r²SCAN+rVV10 predicts that the LiF(100) [Fm-3m]/BeO2H2(001) [P212121] interface has a work of separation of 0.352 J/m², a shortest distance across of 1.64 Å and an interface dipole of -1.01 eV.
r²SCAN+rVV10 predicts that Pm-3m MgAu(111) on Fd-3m ZrW2(111) has a work of separation of 3.68 J/m², a shortest distance across of 2.74 Å and a contact potential of -0.733 eV.
r²SCAN+rVV10 predicts that the LaAlO3(110) [Pm-3m]/AlSb(110) [F-43m] interface has a work of separation of 1.33 J/m², a shortest distance across of 1.76 Å and an interface dipole of -0.982 eV.
r²SCAN+rVV10 predicts that Pd(111)/rock salt-type TiN(001) has a work of separation of 2.71 J/m², a work of adhesion (at most twice the metal's surface energy) of 2.71 J/m² and a spacing of 2.29 Å.
r²SCAN+rVV10 gives the As(0001) [R-3m]/SrZnO2(001) [Pnma] interface (remark: this method failed a lab check: work of separation) a work of separation of 0.630 J/m².
r²SCAN+rVV10 gives P4/mmm NbRu(101) on Fm-3m ZrO2(111) (remark: this method failed a lab check: work of separation) a work of separation of 2.21 J/m².
r²SCAN+rVV10 gives the MnGa(001) [P4/mmm]/AlAs(110) [F-43m] interface (remark: this method failed a lab check: work of separation) a work of separation of 2.08 J/m².
r²SCAN+rVV10 predicts that the NbSb2(001) [C2/m]/Gd3NbO7(100) [Cmcm] interface (remark: this method failed a lab check: work of separation) has a work of separation of 1.78 J/m².
r²SCAN+rVV10 predicts that the HfN(100) [Fm-3m]/HfO2(010) [Pbca] interface (remark: this method failed a lab check: work of separation) has a work of separation of 2.28 J/m².
r²SCAN+rVV10 predicts that the Mg3Sb2(0001) [P-3m1]/YI3(0001) [R-3] interface has a work of separation of 0.344 J/m², a shortest distance across of 3.02 Å and an interface dipole of -0.659 eV.
r²SCAN+rVV10 gives R-3m Sb2Te3(0001) on P63/mmc K3As(0001) a work of separation of 0.488 J/m², a shortest distance across of 3.41 Å and an interface dipole of 2.23 eV.
r²SCAN+rVV10 gives Cu(111)/rock salt-type NaF(110) (remark: this method failed a lab check: a work of adhesion's change between two substrates) a work of separation of 0.530 J/m², a work of adhesion (at most twice the metal's surface energy) of 0.526 J/m² and a contact angle of 136 degrees.
r²SCAN+rVV10 gives the BaS(100) [Fm-3m]/ScAuSn(110) [F-43m] interface, lattice match 2 a work of separation of 0.939 J/m², a shortest distance across of 2.63 Å and an interface dipole of -2.27 eV.
r²SCAN+rVV10 predicts that the Al(100) [Fm-3m]/As2S3(010) [P21/c] interface (remark: this method failed a lab check: work of separation) has a work of separation of 1.55 J/m².
r²SCAN+rVV10 predicts that the YSF(10-10) [P63/mmc]/ZnSe(110) [F-43m] interface has a work of separation of 0.64 J/m², a shortest distance across of 2.27 Å and an interface dipole of 0.15 eV.
r²SCAN+rVV10 predicts that the Cs2HgO2(001) [I4/mmm]/AgInO2(01-12) [R-3m] interface has a work of separation of 0.342 J/m², a shortest distance across of 3.16 Å and an interface dipole of -2.15 eV.
r²SCAN+rVV10 predicts that a bilayer of CrCu2Se4 (remark: this method failed a lab check: work of separation) has a work of separation of 0.355 J/m².
r²SCAN+rVV10 gives the Mg(0001) [P63/mmc]/BaSe(100) [Fm-3m] interface (remark: this method failed a lab check: work of separation) a work of separation of 0.433 J/m².
r²SCAN+rVV10 gives the BaMoO3(110) [Pm-3m]/W(110) [Im-3m] interface, lattice match 3 a work of separation of 2.46 J/m², a shortest distance across of 1.99 Å and a contact potential of -1.21 eV.
r²SCAN+rVV10 gives Fm-3m PbTe(100) on Fm-3m SnTe(100) a work of separation of 0.689 J/m², a shortest distance across of 3.18 Å and an interface dipole of -0.143 eV.
r²SCAN+rVV10 predicts that Im-3m Fe(100) on P63/mmc Ru2B3(10-12) has a work of separation of 4.35 J/m², a shortest distance across of 1.99 Å and a contact potential of -1.13 eV.
r²SCAN+rVV10 predicts that the Ni2In3(01-11) [P-3m1]/Ba2OTe(001) [P4/nmm] interface (remark: this method failed a lab check: work of separation) has a work of separation of 0.57 J/m².
r²SCAN+rVV10 predicts that the Cu(111) [Fm-3m]/Ba4Ta2O9(0001) [P63/m] interface (remark: this method failed a lab check: work of separation) has a work of separation of 0.295 J/m².
r²SCAN+rVV10 gives P63/mmc Ta3AlC2(0001) on Cmc21 SrBi2Ta2O9(110) (remark: this method failed a lab check: work of separation) a work of separation of 1.98 J/m².